Calculated properties

| formula | space group | system | functional | remark | result | observed |
|---|---|---|---|---|---|---|
| La$_3$Ni$_2$Ru | P4/mmm | - | r2SCAN | - | occupation n_5d per La atom 2.3; DOS-weighted average of E − E$_F$ over occupied La 5d states -2.26 eV; occupation n_4f per La atom 0.2; DOS-weighted average of E − E$_F$ over occupied La 4f states -1.60 eV; occupation n_3d per Ni atom 8.9; DOS-weighted average of E − E$_F$ over occupied Ni 3d states -1.68 eV | - |
| Au$_5$Zn$_2$ | Ibam | - | r2SCAN | - | reflectance at 450 nm 65 %; reflectance at 550 nm 69 %; reflectance at 633 nm 75 %; reflectance at 650 nm 76 % | - |
| Cs$_3$V$_4$O$_8$(TeO$_3$)$_2$Cl | Pnnm | - | r2SCAN+U | - | energy above the convex hull 0.0 meV/atom; crystal density 4.08 g/cm³; energy of formation including the spin-orbit interaction -2.131 eV per atom | - |
| Sr$_2$ScWO$_6$ | P2$_1$/c | - | r2SCAN+U | - | Sc NQCC (absolute value) 14.6 MHz; highest Sc NQR frequency 3.08 MHz; V$_{zz}$(W) 13.0 ×10²¹ V/m²; W-site field-gradient asymmetry parameter 0.29 | - |
| ScSeS | C2/m | - | r2SCAN | - | bulk modulus −V(∂P/∂V) 39.3 GPa | - |
| B2 ThTe(110)/cubic Pr$_2$O$_3$(110) interface | - | - | r2SCAN+rVV10 with HSE06 band edges | this method failed a lab check: a barrier's change between two metals on one substrate; 4f levels left out | n-type SBH 0.99 eV; p-type SBH 4.06 eV | - |
| HfRuIrGa | F$\bar{4}$3m | - | r2SCAN | without LO-TO splitting | highest optical phonon frequency at Γ 209 cm⁻¹ | - |
| HfV$_2$Ta$_6$C$_6$ | Immm | -3.6% (010) biaxial strain, out-of-plane dimension fixed | r2SCAN | - | D(E) averaged from about 0.4 eV below to about 0.4 eV above E$_F$ 0.412 states/eV per atom; ΔE vs. the undeformed cell 68.25 meV/atom; average of the two in-plane principal stresses (tension taken as positive) -26.42 GPa | - |
| PbTa4O11 | R32 | - | r2SCAN | - | spontaneous electric polarisation (P$_s$) 0.0 μC/cm2 | - |
| MgCo$_5$Ga$_4$ | P4/mmm | - | r2SCAN | metallic, and in good metals electrons carry most of the heat | ratio of bulk modulus to shear modulus 1.43; longitudinal elastic wave velocity (v$_l$) 5.55 km s⁻¹; transverse sound velocity 3.34 km s⁻¹; Debye sound velocity v$_D$ 3.69 km s⁻¹; θ$_{Debye}$ 478 K; glass limit of κ$_{lat}$ 1.3 W/(m K) | - |
| InBi$_3$Se$_2$Te$_4$ | Imm2 | - | PET-OMat-S (machine-learned potential) | - | volume per atom 33 Å³/atom | - |
| Na$_2$PbPaCl$_8$ | P2/m | - | r2SCAN+rVV10 shifted to the HSE06 gap | - | absorption threshold for vertical transitions at α = 1 μm⁻¹ 4.68 eV; theoretical absorption onset relative to the band gap 1.30 eV; absorption threshold for vertical transitions at α = 10 μm⁻¹ 6.33 eV; absorption coefficient at 589 nm from direct transitions 0.00 per μm; limiting efficiency of a 0.5-micrometre-thick solar cell based on the direct absorption spectrum 0.1 % | - |
| Li$_6$TlIrO$_6$ | R$\bar{3}$m | - | r2SCAN | - | incompressibility 103 GPa | - |
| InAl$_2$N$_3$ | Cc | temp. 600 K | r2SCAN | - | heat-carrier mean free path (median) 160 nm; median group velocity of heat-carrying phonons 4.4 km s⁻¹; median relaxation time τ of the heat carriers 36 ps | - |
| monoclinic zirconium(IV) oxide | P2$_1$/c | oxygen vacancy defect, reduced coordinates (0.43, 0.17, 0.66), position 4e | DD-RSH-CAM | further charges may be stable | (2+/+) CTL above the VBM 4.26 eV; (2+/+) CTL below the CBM 1.90 eV; (+/0) CTL above the VBM 4.78 eV; (+/0) CTL below the CBM 1.38 eV | - |
| Rb$_2$CeAs$_2$O$_6$ | P$\bar{3}$m1 | - | r2SCAN | - | volume per atom 21 Å³/atom | - |
| ScSb$_3$Te$_6$ | R$\bar{3}$m | neutral antimony vacancy defect, Sb-rich conditions | r2SCAN+rVV10 | ends as Te on Sb's site beside a vacancy of Te | formation energy before relaxation 2.27 eV | - |
| La$_2$H$_2$I$_3$Cl | P3m1 | - | r2SCAN+rVV10 | - | occupied I 5p band center relative to the valence band maximum -1.24 eV; occupation n_3p per Cl atom 5.4; occupied Cl 3p band center relative to the valence band maximum -2.85 eV | - |
| YVPt$_6$ | P4/mmm | - | r2SCAN + spin-orbit coupling | - | magnetic anisotropy energy density 2.83 MJ/m³; MAE 2.3 meV per magnetic atom | - |
| La8SeO3 | Cm | - | PBEsol | - | D(E) averaged from about 0.4 eV below to about 0.4 eV above E$_F$ 1.190 states/eV per atom; energy of mixing ΔE$_{mix}$ (reference states: La$_2$O and La$_2$Se, both in space group P63mc) 52.99 meV/atom | - |
| Zn$_5$S$_2$SeTe$_2$ | Cm | (001) plane strained biaxially by -1% | PBEsol | without LO-TO splitting | highest optical phonon frequency at Γ 311 cm⁻¹ | - |
| NiPt$_2$O$_6$ | P$\bar{3}$1m | (10$\bar{1}$0)-oriented surface, outermost layer half a plane of NiO$_2$, subsurface PtO$_2$ | r2SCAN | - | O surface-atom displacement along the outward normal, referenced to the slab center -0.13 angstrom; Ni surface-atom displacement along the outward normal, referenced to the slab center -0.45 angstrom | - |
| SrCaMnTiO6 | P21 | - | r2SCAN+U | - | elastic stiffness constant C$_{11}$ 340 GPa; elastic stiffness constant C$_{12}$ 113 GPa; elastic stiffness constant C$_{13}$ 134 GPa; elastic stiffness constant C$_{22}$ 339 GPa; elastic stiffness constant C$_{23}$ 106 GPa; elastic stiffness constant C$_{33}$ 329 GPa | - |
| hexagonal gallium mononitride | - | beryllium substituting for gallium paired with the hydrogen interstitial | HSE06 | - | E$_{bind}$ for E$_F$ at the VBM (positive = bound) 1.41 eV; E$_{bind}$ for E$_F$ at midgap (positive = bound) 1.82 eV; E$_{bind}$ for E$_F$ at the CBM (positive = bound) 1.09 eV; E$_{bind}$ for neutral pair from neutral constituents (positive = bound) 4.61 eV | - |
| LaAu3Si2 | P6/mmm | (11-21) surface | r2SCAN | perhaps lowered by a distortion | surface energy per unit area 0.6 J/m^2 | - |
| Cr$_3$B$_4$ | Immm | - | r2SCAN | - | average second-order on-site IFC of Cr atoms 234 N/m; average second-order on-site IFC of B atoms 277 N/m | - |
| lanthanum monosilicate (La$_2$SiO$_5$) | C2/c | (001) plane strained biaxially by +1.5% | HSE12s | - | CBM effective mass 0.67 m0 | - |
| LT-zirconium(IV) molybdate | - | - | r2SCAN | - | elastic stiffness constant C$_{44}$ 40.7 GPa; elastic stiffness constant C$_{55}$ 16.4 GPa; elastic stiffness constant C$_{66}$ 28.2 GPa | - |
| oxovanadium(V) phosphate (VPO$_5$) | P2$_1$/m | spin polarisation off | r2SCAN | - | formation energy per atom -2.2 eV per atom | VPO5 (phase not stated): formation enthalpy -2.4556 eV/atom (298 K) |
| GaSb$_3$Se$_3$Te$_3$ | Pm | - | rVV10 | - | lowest zone-centre optic mode frequency (negative when imaginary) -43.89 cm⁻¹ | - |
| BeHg$_3$S$_4$ | I$\bar{4}$2m | (001) plane strained biaxially by -1% | r2SCAN | - | lowest zone-centre optic mode frequency (negative when imaginary) 26.21 cm⁻¹ | - |
| AcCuAsH | P3m1 | - | r2SCAN | - | E(VB) − E(VB−1) 0.00 eV | - |